Simulation summary

1. (100) Ge2 Pt1 Zr2 surface in P4/mbm, 9.8 Å thick film: PET-OMat-S (machine-learned potential) specific surface energy 1.46 J/m²
2. Au1 Ir1 Nb1 Zn1 in P4mm: r2SCAN average interband ε₂ between 800 and 2500 nm 33
3. CoAgCuAl in Pmmm, on the lattice of PtAgCuAl: SCAN computed band gap 0.00 eV
4. Ta4Fe5Zn in P4/mmm: r2SCAN heat of formation -0.01 eV per atom
5. Ta2MnPt9 in P4/mmm, on the lattice of Zr2MnPt9: PBEsol+DMFT maximum PM-phase persistent d-shell moment 4.162 μ_B, largest instantaneous d-electron local moment 4.232 μ_B
6. S1 Se2 Zn3 in Cc, S on the Zn site, position 4a, x/a = 0.02, y/b = 0.42, z/c = 0.01: r2SCAN with HSE06 band edges zero-phonon line (ZPL) for hole capture at q = -1 1.59 eV, relaxation energy for hole capture in charge state -1 0.80 eV, photoluminescence peak energy for radiative recombination of a valence-band hole with the defect in charge state -1 0.79 eV, emission bandwidth at 300 K for hole capture by a center of charge -1 0.48 eV
7. NASICON-type RbSn2(PO4)3: r2SCAN effective mass of holes in the a–b plane 21 m0, m_h* (∥ c) 17 m0
8. F6 Mg1 O2 V2 in P1: r2SCAN+U incompressibility 37 GPa
9. Li7 Nb8 O24 in P1: r2SCAN shifted to the HSE06 gap long-wavelength refractive index 2.20, ion-clamped dielectric constant 4.82, refractive index at a wavelength of 589 nm 2.35, zero-frequency electronic birefringence Δn(0) 0.138, Δn at 589 nm 0.274, lowest photon energy with direct absorption coefficient α_dir ≥ 1 μm⁻¹ 2.27 eV
10. Ge3 Ni5 in C2/c: r2SCAN calculated density 8.77 g/cm³, energy above the convex hull of competing phases -3 meV atom⁻¹, cohesive energy 4.63 eV per atom, DOS at the Fermi level 0.56 per eV per atom
11. NdNiGa4 in Cmcm: r2SCAN avg. Bader vol. (Nd) 19.5 Å³, avg. Bader vol. (Ni) 14.6 Å³, avg. Bader vol. (Ga) 17.8 Å³
12. Al1 Au2 Ca1 In1 in P4/nmm: r2SCAN (ρλ)_max (worst transport axis) 32.6 ×10⁻¹⁶ Ω m²